DFT results

## Sn<sub>11</sub>GeSe<sub>24</sub> (P-3m1)
DFT-r2SCAN results
cell volume: 969.1 Å³
number of formula units Z: 1

## half-Heusler TmPdSb
DFT-PBEsol results
cell volume (12 atoms): 276.4 Å³

## wolframite-type ScTaO<sub>4</sub>
MS1 results
cell volume (Z = 2): 142.1 Å³
volume per atom: 11.84 Å³

## Ge<sub>3</sub>Se<sub>4</sub> (P3)
r2SCAN+rVV10 results
cell volume (42 atoms): 1118 Å³

## TaIr<sub>3</sub> (P6<sub>3</sub>/mmc)
DFT-PBE results
cell volume: 120.7 Å³
number of atoms in the cell: 8

## CaW<sub>3</sub>O<sub>9</sub> (P2<sub>1</sub>/m)
r2SCAN+U results
cell volume: 325.5 Å³
number of formula units Z: 2

## LuAl (Pm-3m)
DFT-HSE06 results
cell volume (2 atoms): 43.58 Å³
volume per atom: 21.79 Å³

## Cr2PtP (C2)
DFT-PBE results
cell volume: 419.8 Å³
number of atoms in the cell: 32

## V2CAs (P63/mmc)
DFT-r2SCAN results
cell volume: 94.16 Å³
number of formula units Z: 2

## Mo<sub>9</sub>Si (P2<sub>1</sub>/c)
DFT-r2SCAN results
cell volume (Z = 4): 611.2 Å³
volume per atom: 15.28 Å³

## LuMnCo (Imma)
DFT-r2SCAN results
cell volume: 194.3 Å³
number of formula units Z: 4

## Na<sub>3</sub>MgH<sub>5</sub> (P4/mbm)
DFT-r2SCAN results
cell volume (18 atoms): 227.9 Å³
volume per atom: 12.66 Å³

## ZnBeSi<sub>2</sub>N<sub>4</sub> (I-4)
DFT-r2SCAN results
cell volume: 148.5 Å³
number of formula units Z: 2
volume per atom: 9.280 Å³

## Ti3Ru3As2P (P-6)
r2SCAN+rVV10 results
cell volume: 129.9 Å³
number of formula units Z: 1
volume per atom: 14.43 Å³

## Cu<sub>2</sub>SnS<sub>3</sub> (Cc)
DFT-HSE06 results
cell volume: 487.9 Å³
number of atoms in the cell: 24

## cubic CaTiO<sub>3</sub> (Pm-3m)
optB88-vdW results
cell volume (Z = 1): 58.12 Å³

## GaB2Sb3 (P3m1)
DFT-PBEsol results
cell volume: 126.0 Å³
number of atoms in the cell: 6

## 3C-SiC (F-43m)
DFT-PBE results
cell volume: 84.55 Å³
number of atoms in the cell: 8
volume per atom: 10.57 Å³

## GdPt6Tl (Fm-3m)
DFT-r2SCAN results
cell volume (32 atoms): 548.2 Å³

## WMoIrAg (Pmm2)
rVV10 results
cell volume: 64.26 Å³
number of atoms in the cell: 4

## Zr<sub>2</sub>CuAl (P4/mmm)
DFT (LDA) results
cell volume (4 atoms): 68.18 Å³

## Cd<sub>4</sub>AlPTe<sub>4</sub> (P2<sub>1</sub>)
r2SCAN+rVV10 results
cell volume (Z = 2): 621.2 Å³

## 3R-NbSe<sub>2</sub> (R3m)
DFT (LDA) results
cell volume (hexagonal axes, 9 atoms): 188.0 Å³

## AuBSe2 (I-42d)
MACE-MPA-0 (machine-learned potential) results
cell volume: 315.3 Å³
number of atoms in the cell: 16

## TbNi2Si2 (I4/mmm)
DFT-r2SCAN results
cell volume (10 atoms): 148.2 Å³

## GeSnSTe (P4/mmm)
MACE-MPA-0 (machine-learned potential) results
cell volume: 105.4 Å³
number of formula units Z: 1

## TiTaMo (I4mm)
DFT-r2SCAN results
cell volume: 100.3 Å³
number of atoms in the cell: 6

## Cs2GeF6 (Fm-3m)
DFT-HSE06 results
cell volume: 760.7 Å³
number of formula units Z: 4

## TaNbMo<sub>8</sub> (Cmmm)
DFT-HSE06 results
cell volume: 317.5 Å³
number of formula units Z: 2
volume per atom: 15.87 Å³

## Cd<sub>5</sub>Al<sub>2</sub> (C2/c)
DFT-PBEsol results
cell volume: 565.2 Å³
number of formula units Z: 4

## Ti<sub>5</sub>SnN<sub>6</sub> (C2/m)
DFT-r2SCAN results
cell volume (Z = 2): 241.5 Å³

## Ca<sub>6</sub>AuIn (C2/m)
DFT-PBE results
cell volume (Z = 2): 547.5 Å³